compound	symmetry	method	remark	result
cubic FeMo2Mn	F-43m	HSE	doubtful	unit cell volume 240.6 Å³; number of atoms in the cell 16; volume per atom 15.04 Å³
tetragonal Cd4HgTe5	I-4	Stillinger-Weber (force field)	-	unit cell volume 678.5 Å³; number of formula units Z 2
orthorhombic Ga3AlNAs3	Amm2	r²SCAN	-	unit cell volume 314.9 Å³; number of formula units Z 2; volume per atom 19.68 Å³
orthorhombic GdTiFe11	Imm2	PBE+U	-	unit cell volume 340.6 Å³; number of formula units Z 2
Co2PtTe4	Fd-3m	r²SCAN	-	unit cell volume 1241 Å³; number of atoms in the cell 56
orthorhombic Pb4HfZrTi2O12	Imm2	MACE-MPA-0 (machine-learned potential)	-	unit cell volume 580.6 Å³; number of formula units Z 2
K2BaMo2O8	R-3m	r2SCAN+rVV10	-	unit cell volume (hexagonal axes, Z = 3) 649.7 Å³; volume per atom 16.66 Å³
cubic KAu	Pm-3m	PET-OMAD-S+D3(BJ) (machine-learned potential)	-	unit cell volume (Z = 1) 52.42 Å³
monoclinic Mo3Cu	P2/m	EAM (force field)	-	unit cell volume 60.98 Å³; number of atoms in the cell 4
triclinic CrP2N5	P-1	r2SCAN+rVV10	-	unit cell volume 618.7 Å³; number of atoms in the cell 48
cubic TaRu2In	Fm-3m	HSE	-	unit cell volume (16 atoms) 251.1 Å³
rhombohedral NaLiZrMoO6	R3	GGA-PBEsol	-	unit cell volume (hexagonal axes, Z = 3) 342.5 Å³
monoclinic C6H4N2S4	P2_1/c	r2SCAN+rVV10	-	unit cell volume (32 atoms) 427.5 Å³
MoC	F-43m	MS2	-	unit cell volume 101.2 Å³; number of atoms in the cell 8
monoclinic HfTa4Fe	C2/m	GGA-PBEsol	-	unit cell volume (Z = 2) 202.2 Å³
tetragonal Gd4Cu2O	I4/mmm	r²SCAN	-	unit cell volume 310.5 Å³; number of formula units Z 2; volume per atom 22.18 Å³